Zr₅Si₂C₃ (R3̄m), in the unit cell of Zr₅Ga₂C₃ by DFT-r2SCAN -> bulk modulus 137 GPa
ZnSnTeO₆ (P312), in the unit cell of CdSnTeO₆ by SCAN+rVV10 -> calculated smallest direct gap 1.790 eV
HfIr₃ contact to InP(100) by r2SCAN with HSE06 band edges (remark: this method failed its lab check) -> electron barrier 0.47 eV, hole barrier 0.87 eV
Ag₂SnSe₂S (Cmc2₁), conduction electrons by HSE06+SOC -> highest power factor over relaxation time (300 K) 1.3 ×10¹⁰ W/(m K² s), highest power factor over relaxation time (600 K) 3.6 ×10¹⁰ W/(m K² s), highest power factor over relaxation time (900 K) 6.3 ×10¹⁰ W/(m K² s)
thallium indium tin iodide Tl₃In₃SnI₈ (R3̄m) by r2SCAN+rVV10 -> mean Bader basin volume (Tl) 33.7 Å³, mean Bader basin volume (In) 32.1 Å³, mean Bader basin volume (Sn) 25.9 Å³, mean Bader basin volume (I) 50.2 Å³
Th₇Co₃ intermetallic (P6₃mc) by DFT-r2SCAN -> bulk modulus 74 GPa
CuAu-I Ga₀.₅Al₀.₅As by DFT-r2SCAN -> thermal pressure at 300 K (a) 1.2 MPa/K, thermal pressure at 300 K (b) 1.2 MPa/K, thermal pressure at 300 K (c) 1.2 MPa/K
NiAu₃ intermetallic (C2/m), Pd atom occupying a Ni lattice site (Pd_Ni), sublattice concentration 1/8 by MACE-MPA-0 (machine-learned potential) -> substitution energy -0.63 eV
palladium zirconium oxide Pd₂ZrO₆ (P3̄1m) by DFT-r2SCAN -> mean phonon frequency (Pd) 274 cm-1, mean phonon frequency (Zr) 192 cm-1, mean phonon frequency (O) 465 cm-1
Sc₃(SeO₃)₄F (P6₃) by DFT-r2SCAN -> elastic constant (C11) 97.5 GPa, elastic constant (C12) 40.8 GPa, elastic constant (C13) 25.1 GPa, elastic constant (C33) 131 GPa, elastic constant (C44) 35.6 GPa
AgGaCr₂O₈·2H₂O (P1̄) by r2SCAN shifted to the HSE06 gap -> refractive index at 589 nm (at 35° from c) 2.18, refractive index at 589 nm (at 34° from a) 2.24, refractive index at 589 nm (at 49° from b) 2.35
zinc sulfide ZnS (P6₃mc) by DFT-r2SCAN -> largest shear thickness coupling k2 0.3 %, largest clamped film e31f 0.14 C/m², largest harvesting figure 0.25 GPa